[r²SCAN+rVV10] C₂₀H₂₈Cu₃N₄O₁₆ (space group P1̄, #2): net spin moment = 0.01 μB/atom
[r2SCAN] Ba₂NiPtRu₂Ge₄ (space group P4̄m2, #115), +2.25% biaxial strain in the (001) plane: relative change in the (001) interplanar spacing = -3.472 %
[r2SCAN] Pb₂HgS₃ (space group C2/m, #12), (001) face, 12.0 Å film: surface ionization potential (IP) = 4.65 eV
[r2SCAN] weberite-type Y₃TaO₇ (space group C222₁, #20): mean Bader atomic volume of yttrium = 12.5 Å³, mean Bader atomic volume of tantalum = 8.9 Å³, mean Bader atomic volume of oxygen = 14.3 Å³
[r²SCAN+U+rVV10] wolframite-type MnMoO4 (space group P2/c): enthalpy of formation = -2.07 eV/atom; vs lab value: MnMoO4 (C2/m): formation enthalpy = -290.7 kcal/mol, or -2.101 eV/atom (298 K)
[r2SCAN] Hf6N5 (space group C2/m): C46 = 11.0 GPa
[r²SCAN+rVV10] Ba₂ScAu₃Sb₄ (space group P4̄m2, #115): C11 = 84.5 GPa, C12 = 48.7 GPa, C13 = 57.1 GPa, C33 = 90.8 GPa, C44 = 25.4 GPa, C66 = 21.7 GPa
[r²SCAN+rVV10 shifted to the HSE06 gap] Sn2Sb2Te5 (space group P-3m1): refractive index for 589 nm light polarised normal to the c axis = 3.69, n_c(589 nm) = 4.12
[r2SCAN] YSc₂Cu₄Si₄ (space group Immm, #71): average Bader charge of Y = 1.64 e, average Bader charge of Sc = 1.57 e, average Bader charge of Cu = -0.36 e, average Bader charge of Si = -0.84 e
[r²SCAN+U] MnBO₃ (space group C2/c, #15): energy above the hull (EAH) = 0.0 meV atom⁻¹, ρ = 4.13 g cm⁻³
[r2SCAN] LaAlGe (space group I4₁md, #109): shear modulus = 53.3 GPa, Young's modulus = 130 GPa, negative ratio of transverse to axial strain = 0.22, ρ = 5.60 g cm⁻³, K = 74.6 GPa, universal elastic anisotropy index = 0.32
[r2SCAN] Cu2AuGaSe4 (space group I-42m): optical reflectivity R at 450 nm = 20 %, optical reflectivity R at 550 nm = 9 %, optical reflectivity R at 633 nm = 7 %, optical reflectivity R at 650 nm = 17 %
[r2SCAN] HfPd₂Ga₂ (space group Pmmn, #59): occupation n_5d per Hf atom = 2.9, hafnium 5d band centre (filled states only, Fermi level at zero) = -2.46 eV, occupation n_4d per Pd atom = 9.2, palladium 4d band centre (filled states only, Fermi level at zero) = -3.59 eV, occupation n_4s per Ga atom = 1.1, gallium 4s band centre (filled states only, Fermi level at zero) = -6.81 eV
[r2SCAN] Ir₂Cd₃H₁₂ (space group P1, #1): energy above the hull (EAH) = 0.0 meV atom⁻¹, cohesive energy E_c = 2.77 eV/atom, ρ = 7.08 g cm⁻³, ΔE_f with SOC = -0.096 eV/atom
[r2SCAN] Pt₃AuAs₈ (space group R3̄, #148): imaginary dielectric function ε_2 (interband only) at 3 eV = 25, imaginary dielectric function ε_2 (interband only) at 5 eV = 11
[r2SCAN] CoNiSi₄ (space group R3̄m, #166): phonon-limited resistivity at 300 K along the most conductive direction (r2SCAN, with any spin-orbit correction) = 6.32 uOhm cm
[r2SCAN] Cu₃NiPd₂O₆ (space group I4₁22, #98): site magnetic moment (max.) = 0.59 μ_B, magnetization = 0.00 T, energy change from FM to the most stable non-FM ordering = -32 meV per magnetic atom
[PBEsol] ordered InP₀.₆As₀.₄ (space group C2/m, #12), selenium-for-phosphorus substitution (SeP) (site 2 of 2), 1 in 9: cell parameter a = 6.750 Å, b = 3.906 Å, length of lattice vector c = 16.41 Å, average bond length at the dopant site (6 nearest neighbors) = 2.843 Å, atomic volume change ΔΩ/Ω_0 = 0.869 %
[r2SCAN] Ti2Ta3Mo4 (space group P-3m1): maximum ρλ over the transport axes = 8.35 ×10⁻¹⁶ Ω m²
[r²SCAN+rVV10] KCr5Te8 (space group C2/m): principal component of the electric field gradient at the potassium site = -1.12 ×10²¹ V/m², K quadrupolar asymmetry parameter η_Q = 0.77, modulus of the potassium nuclear quadrupole coupling e²Qq/h = 1.63 MHz, maximum potassium nuclear quadrupole resonance (NQR) frequency = 0.889 MHz
[r²SCAN+rVV10] Ca₂ZnBiSb (space group Cmc2₁, #36): density of states effective mass for electrons = 0.48 m₀, effective density of states in the conduction band at 300 K = 8.5e+18 cm^-3, energy separation to the next conduction band = 1.04 eV, hole effective mass m_p* = 0.26 m₀, hole density-of-states effective mass = 0.48 m₀, effective valence band density of states (300 K) = 8.4e+18 cm^-3
[r²SCAN with HSE06 band edges] ZnTiF₆ (space group R3̄, #148), native titanium interstitial (Tiᵢ) (remark: further charges may be stable): unpaired electron count at charge +4 = 0.00, unpaired electron count at charge +3 = 1, unpaired electron count at charge +2 = 2, unpaired electron count at charge 0 = 2
[LDA (VWN)] CoAsO₄ (space group C2/m, #12) (remark: doubtful: it includes the strain energy of another functional's geometry): relative energy E_rel (reference: P2/m structure) = -1.42 meV atom⁻¹
[r²SCAN with HSE06 band edges] Ga₃Al₂P₃S₃ (space group Pmm2, #25), phosphorus vacancy (VP), site 1c at 0.5 0 0.74 (remark: further charges may be stable): PL FWHM (300 K, electron capture, initial charge 0) = 0.41 eV
[r2SCAN] La3CuGa3 (space group C2/m): maximum ρλ over the transport axes = 61.4 ×10⁻¹⁶ Ω m²
[r2SCAN] CuO (space group P42/mmc), (101) surface, on: cation: ΔE_ads(H₂O) at a metal/metalloid cation site = -1.10 eV
[r²SCAN with HSE06 band edges] Bi2Si3O9 (space group P63/m), interstitial H, in the growth that favours it most: E_form at the VBM (q = +1) = -1.65 eV, E_form at the VBM (q = -1) = 5.45 eV
[r2SCAN] ordered Cd₀.₅Zn₀.₅S (space group Pmc2₁, #26): rms vibrational amplitude of cadmium along a single axis at T = 0 K = 0.045 Å, rms vibrational amplitude of zinc along a single axis at T = 0 K = 0.049 Å, rms vibrational amplitude of sulfur along a single axis at T = 0 K = 0.051 Å
[r²SCAN+rVV10] La₄ZrP₅ (space group I4, #79): absorption cross section per unit volume of a small sphere in water from 400 to 700 nm = 12 μm²/μm³, absorption cross section per unit volume of a small sphere in water from 700 to 1350 nm = 3.8 μm²/μm³
[r2SCAN] Ti3NbSn2 (space group P-3m1): net spin moment = 0.00 μB/atom
[r²SCAN+rVV10 with HSE06 band edges] Ni(111) on SrMoO4(112) (scheelite structure): barrier height Φ_Bn = 0.98 eV
[PET-MAD-S 1.6 (machine-learned potential)] Ta3Nb3Pt2 (space group R-3), 2 + 2 superlattice: VRH shear modulus G = 53.40 GPa, Hill Young's modulus E_H = 145.8 GPa, VRH Poisson's ratio = 0.365, longitudinal acoustic velocity (polycrystalline average) = 4.137 km s⁻¹, transverse wave speed c_T in a polycrystalline solid = 1.908 km s⁻¹, θ_D from elastic constants = 248.2 K